Calculated properties

HfZrTiTe6 (R3); DFT-LDA; cell volume V (hexagonal axes): 732.1 Å³; number of atoms in the cell: 27
trirutile copper(II) tantalate; DFT (PBEsol); cell volume V: 204.3 Å³; number of formula units Z: 2
MgRhCu2 (I4/mmm); TPSS; cell volume V (Z = 2): 107.9 Å³
Mg3Ag3Zn2 (Immm); PET-OMat-S (machine-learned potential); cell volume V: 283.2 Å³; number of formula units Z: 2
YInAl2O6 (P-3m1); DFT (PBEsol); cell volume V: 113.0 Å³; number of formula units Z: 1; volume per atom: 11.30 Å³
Mg2Cd6TeSSe6 (P1); HSE06 hybrid DFT; cell volume V: 457.8 Å³; number of formula units Z: 1
KAgO2 (Pmmm); AM05; cell volume V: 65.18 Å³; number of formula units Z: 1
TaMo3 (Cmmm); DFT (PBE); cell volume V: 130.6 Å³; number of atoms in the cell: 8; volume per atom: 16.32 Å³
Y3Co2 (Cmmm); r2SCAN meta-GGA; cell volume V: 234.7 Å³; number of atoms in the cell: 10
BiSbTe3 (R3m); PBE+D3(BJ); cell volume V (hexagonal axes): 484.9 Å³; number of formula units Z: 3
BaSrCoUO6 (P-1); r2SCAN+U; cell volume V: 287.0 Å³; number of atoms in the cell: 20; volume per atom: 14.35 Å³
NaLiAu2F8 (C2/m); PBE0; cell volume V: 354.5 Å³; number of formula units Z: 2
Cd8Se5Te3 (P3m1); Stillinger-Weber (force field); cell volume V: 479.1 Å³; number of formula units Z: 1
iron(II) sulfide (P-6m2); MS1 (remark: not the ground state; doubtful); cell volume V (2 atoms): 30.73 Å³
yttrium oxytelluride (I4/mmm); MACE-MPA-0 (machine-learned potential); cell volume V: 192.7 Å³; number of atoms in the cell: 10
MoRu (Pmmn); DFT (PBEsol); cell volume V: 57.51 Å³; number of formula units Z: 2
MgCdS2 (Cm); DFT (PBEsol); cell volume V: 377.8 Å³; number of formula units Z: 4; volume per atom: 23.61 Å³
ScNi4As2 (P42/mnm); optPBE-vdW; cell volume V (14 atoms): 192.5 Å³
V3W5 (Im-3m); r2SCAN meta-GGA; cell volume V: 238.1 Å³; number of formula units Z: 2
GeSi10C (P3m1); LAK; cell volume V: 228.7 Å³; number of formula units Z: 1
Ir2Rh3NiPt (P-1); r2SCAN meta-GGA; cell volume V: 191.5 Å³; number of formula units Z: 2
TiV2N (P4/nmm); OFR2; cell volume V: 92.16 Å³; number of formula units Z: 2
rock-salt TiN (Fm-3m); r2SCAN meta-GGA; cell volume V (8 atoms): 75.82 Å³
Cs2TiCl4Br2 (Imm2); DFT (PBEsol); cell volume V: 554.6 Å³; number of atoms in the cell: 18; volume per atom: 30.81 Å³
In4SbAs3 (Pm-3m); DFT (PBEsol); cell volume V: 190.9 Å³; number of atoms in the cell: 8; volume per atom: 23.86 Å³
CuPtAl2 (Pmmm); r2SCAN meta-GGA; cell volume V (4 atoms): 54.85 Å³
Na3In2Sn (P21/m); r2SCAN meta-GGA; cell volume V: 315.8 Å³; number of atoms in the cell: 12; volume per atom: 26.32 Å³
HfRu2B2 (I4/mmm); r2SCAN meta-GGA; cell volume V (Z = 2): 120.2 Å³
Rh3In (P6_3/mmc); PET-MAD-S 1.6 (machine-learned potential); cell volume V: 120.6 Å³; number of formula units Z: 2
bixbyite indium oxide; MACE-MPA-0 (machine-learned potential); cell volume V: 1092 Å³; number of formula units Z: 16
Ba2Sb (Cmcm); r2SCAN+rVV10; cell volume V (12 atoms): 535.3 Å³
iridium oxide (P4_2/mnm); r2SCAN meta-GGA; cell volume V: 63.67 Å³; number of formula units Z: 2